First-principles data

crystal, symmetry, theory, result
FeUO₄, Pca2₁, r²SCAN+U, unit cell volume 305.8 Å³; number of atoms in the cell 24
Nb₁₂ZnAl₃, Pmmm, r²SCAN, conventional cell volume (16 atoms) 277.1 Å³
Mn₃IrSi, P2₁3, r²SCAN, volume of the conventional unit cell 278.0 Å³; number of atoms in the cell 20
MgPbS2, P4/mmm, LDA, unit cell volume (4 atoms) 85.96 Å³
TiPtSO3, Cm, SevenNet-0 (machine-learned potential), unit cell volume 308.9 Å³; number of atoms in the cell 24
AuPdSn2, P-3m1, PET-MAD-S 1.6 (machine-learned potential), unit-cell volume 85.57 Å³; number of atoms in the cell 4; volume per atom 21.39 Å³
Pd₂Tl₃, P3̄m1, r²SCAN-L, unit cell volume 114.9 Å³; number of formula units Z 1; volume per atom 22.98 Å³
Se₂Br, C2/m, LDA, unit-cell volume (12 atoms) 312.4 Å³; volume per atom 26.04 Å³
Zn4Te3Se, Amm2, LDA, volume of the conventional unit cell 407.5 Å³; number of atoms in the cell 16
Eu₄Sb₂O, I4/mmm, r²SCAN+rVV10, unit cell volume 391.7 Å³; number of formula units Z 2
K₃Cr₄F₁₂, Pmm2, r²SCAN+U, volume of the conventional unit cell (19 atoms) 273.8 Å³
La₂BeO₄, Pnma, r²SCAN, unit cell volume (28 atoms) 419.4 Å³